cubic SrTe (strontium monotelluride) (space group F-43m) was studied in HSE06 hybrid DFT (remark: doubtful: it includes the strain energy of another functional's geometry), where its energy relative to the rock-salt phase equals 292.2 meV atom⁻¹.